DFT results

Within DFT (PBEsol), ordered Zr0.5Hf0.5N (space group P-6m2) is found to have a lowest optical phonon at the zone centre (negative if imaginary) of 155.5 cm⁻¹, a resistivity from phonons at 300 K (in the basal plane) of 27.54 μΩ cm, an electron-phonon coupling constant λ of 0.344 and an electrons' mean free path at 300 K of 9.685 nm.

In the lab, Ir (Fm-3m) at ambient pressure shows an electron–phonon coupling constant of 0.34 (by McMillan's formula). fcc Ir (space group Fm-3m) (at 5 GPa) was studied in DFT (PBEsol), where its electron-phonon coupling constant λ equals 0.382 and its electrons' mean free path at 300 K equals 9.663 nm.

Within r2SCAN meta-GGA, silicon mononitride (space group Cmc21) is found to have an electron effective mass of 0.68 electron masses.

HfIrAu (space group F-43m) was studied in DFT (PBE), where its magnetic moment equals 0.00 μB per atom.

Within r2SCAN meta-GGA, SrMg2 (space group Fd-3m) is found to have a share of sunlight that a flat surface absorbs of 23 %, a plasmonic quality −ε1/ε2 at 633 nm of 2.15, a reflectance at 633 nm of 81 %, a transmittance of daylight through a film 10 nm thick of 53 % and a contrast of the reflectance between polarisations at 633 nm of 0 points.

Within LDA (VWN), BaMg2Sb2 (space group P-3m1) (at 3 GPa) is found to have an electron effective mass of 0.31 electron masses.

Within r²SCAN+rVV10, W substituting for Mn (site 1 of 3) in Mn5O8 (space group C2/m) (1 in 10) is found to have a net spin moment of the cell of 9 μB and a largest spin moment on one atom of 3.810 μB.

Within r²SCAN+rVV10, Cs2GeI4 (space group Fmm2) is found to have a change of the mean refractive index with pressure of 271.31 10⁻³ per GPa, a largest stress-optic coefficient of 365.45 per TPa, a largest acousto-optic figure of merit for longitudinal sound of 4290.3 10⁻¹⁵ s³/kg and a largest Brillouin figure n⁷p²/ρv of 53371.5 10⁻⁹ m² s/kg.

Experimentally, TiO2 (I41/amd) has a hole mass of 0.8 m_e (anatase). anatase TiO2 (space group I41/amd) was studied in GFN1-xTB (tight binding) (remark: doubtful), where its hole mass (harmonic mean over directions) equals 1.206 m_e.

Within DFT (PBE), ruthenium diboride (space group Fddd) is found to have a formation energy of -0.12 eV per atom.

Within r²SCAN+rVV10, PtInGa (space group F-43m) is found to have a density of 10.75 g/cm³, a cohesive energy of 4.48 eV/atom and a states at Fermi level of 0.361 per eV per atom.

LiFeWO4Cl (space group P21/m) was studied in r²SCAN+U, where its density equals 4.62 g/cm³ and its energy above competing phases equals 25 meV/atom.